Computed values

r2SCAN predicts that In5GaP3As3 (space group Cm) has a conduction-band effective mass of 0.04 m₀. r2SCAN predicts that Nb12PtAl3 (space group Pmmm) has an ε′(633 nm) of -6.9 and an ε″(633 nm) of 32. r2SCAN+rVV10 gives SrAl2Te2Se2 (space group Cccm) a centre of gravity of the occupied Se 4p states with respect to the top of the valence band of -2.20 eV. r2SCAN predicts that ordered Zr0.25Ti0.75As (space group P3m1) has a number of electrons in occupied 4p states per As atom of 3.8 and an occupied As 4p band center relative to the Fermi level of -3.75 eV.